Simulation summary

crystal; space group; theory; result
orthorhombic Sr₂HfO₄; Pbam, No. 55; HSE; calculated Eg 5.00 eV
TiCoNiCu; F-43m; r2SCAN with spin–orbit coupling; "orbital magnetic moment of cobalt with spins along c 0.043 Bohr magnetons; orbital magnetic moment of nickel with spins along c 0.025 Bohr magnetons; orbital magnetic moment of cobalt with spins along the a axis 0.042 Bohr magnetons"